Simulation summary

orthorhombic Cr2 Fe1 P3 (space group Pnma), (210) face by r2SCAN -> surface energy γ 1.80 J/m^2
triclinic S48 Sb17 Sc15 (space group P1), (1-10) face by r2SCAN (remark: may be polar) -> surface energy γ 0.46 J/m^2
orthorhombic ordered W0.5Mo0.5 (space group Cmmm), (113) face by r2SCAN -> surface energy γ 3.43 J/m^2
Cs3HgInTeS3 (space group P21/c), (110) surface by r2SCAN -> surface energy γ 0.17 J/m^2
tetragonal Cu1 Rh3 (space group I4/mmm), (111) face by r2SCAN -> surface energy γ 2.30 J/m^2
hexagonal Ga1 Pt1 Zr1 (space group P-62m), (10-11) face by r2SCAN -> surface energy γ 1.73 J/m^2
pyrite-type NiAs2, (210) face, spin-paired calculation by r2SCAN -> surface energy γ 1.11 J/m^2
tetragonal Bi1 Ca1 Na1 Rb2 Se1 (space group P4/nmm), (102) face by r2SCAN+rVV10 -> surface energy γ 0.37 J/m^2
tetragonal Cd1 In3 Li4 (space group P-4m2), (101) face by r2SCAN+rVV10 -> surface energy γ 0.81 J/m^2
trigonal Al3 Cu6 Zn1 (space group P3m1), (01-12) face by r2SCAN -> surface energy γ 0.49 J/m^2
triclinic Li5 Nb6 O18 (space group P1), (01-1) face by r2SCAN (remark: may be polar) -> surface energy γ 0.97 J/m^2
coesite (SiO2) (space group C2/c), (13-1) face by r2SCAN -> surface energy γ 2.09 J/m^2 [experimental value: SiO2 (phase not stated): mean surface energy 0.2577 J/m² (powder, filler surface in air, sum of dispersion and polar components, gravimetric wetting measurement)]
Sc3FeC4 (space group Immm), (100) surface, 5.0 Å film by HSE06 (remark: doubtful: it includes the strain energy of another functional's geometry) -> surface energy γ 2.15 J/m^2
trigonal Al3 Ca3 O14 Sb1 Si2 (space group P321), (10-10) face by r2SCAN -> surface energy γ 1.19 J/m^2
monoclinic Be3 Te5 Zn2 (space group C2), (221) face by r2SCAN -> surface energy γ 0.38 J/m^2
CaRhAs2 (space group Cmcm), (131) surface by r2SCAN+rVV10 -> surface energy γ 0.84 J/m^2
Ag2GaAlTe4 (space group I-4), (101) surface, another cut by r2SCAN -> surface energy γ 0.34 J/m^2
fluorite-type PtSn2, (110) face, 6.8-Å-thick slab by HSE06 (remark: doubtful: it includes the strain energy of another functional's geometry) -> surface energy γ 0.76 J/m^2
hexagonal Mo1 Re1 Si2 (space group P-6m2), (10-12) face by r2SCAN -> surface energy γ 2.41 J/m^2
trigonal Hf1 S6 Sn2 (space group P-31m), (0001) face by r2SCAN -> surface energy γ 0.03 J/m^2
hexagonal Co3 Si2 Th1 (space group P6/mmm), (30-31) face by r2SCAN -> surface energy γ 1.98 J/m^2
rhombohedral Mn3 Ni3 O16 V4 (space group R32), (01-12) face by r2SCAN+U -> surface energy γ 1.06 J/m^2
cubic antiperovskite Ti3TlN, (100) face by PBEsol -> surface energy γ 1.73 J/m^2
trigonal Ga2 Mo1 Ti3 (space group P-3m1), (01-12) face by PBEsol -> surface energy γ 2.26 J/m^2